First-principles data

crystal & space group & method & remark & result \\
\hline
trigonal MoSSe & P3m1, No. 156 & rev-vdW-DF2 & - & unit cell volume (Z = 1) 56.63 Å³ \\
In3GaSbAs3 & R3m & GGA-PBEsol & - & unit cell volume (hexagonal axes) 678.7 Å³; number of formula units Z 3 \\
Ti2SnP & P63/mmc & GGA-PBEsol & - & unit cell volume (8 atoms) 140.2 Å³ \\
orthorhombic RbLuBeSe$_{3}$ & Cmcm, No. 63 & r2SCAN+rVV10 & - & unit cell volume (Z = 4) 625.7 Å³; volume per atom 26.07 Å³ \\
tetragonal NaPtTl$_{2}$F$_{6}$ & I4/mmm, No. 139 & SevenNet-0 (machine-learned potential) & doubtful & unit cell volume 335.1 Å³; number of atoms in the cell 20 \\
tetragonal YZrMn$_{4}$Ge$_{4}$ & P4/mmm, No. 123 & r2SCAN meta-GGA & - & unit cell volume 172.2 Å³; number of atoms in the cell 10 \\
orthorhombic NiNb$_{2}$S$_{5}$ & Cmcm, No. 63 & PBE+D3(BJ) & - & unit cell volume 598.3 Å³; number of formula units Z 4; volume per atom 18.70 Å³ \\
monoclinic BaBiBS$_{4}$ & C2/m, No. 12 & r2SCAN meta-GGA & - & unit cell volume 713.8 Å³; number of atoms in the cell 28 \\
CsLaZn2Br8 & R-3 & r2SCAN+rVV10 & - & unit cell volume (hexagonal axes) 1189 Å³; number of atoms in the cell 36 \\
trigonal AuInTe$_{2}$ & P3m1, No. 156 & MACE-MPA-0 (machine-learned potential) & - & unit cell volume 143.8 Å³; number of atoms in the cell 4; volume per atom 35.96 Å³ \\
rhombohedral Ag$_{3}$VSSe$_{3}$ & R3m, No. 160 & HSE06 hybrid DFT & - & unit cell volume (hexagonal axes) 712.7 Å³; number of atoms in the cell 24 \\
rhombohedral Ba$_{2}$CuO$_{2}$Br & R$\bar{3}$m, No. 166 & HSEsol & - & unit cell volume (hexagonal axes, 18 atoms) 453.8 Å³ \\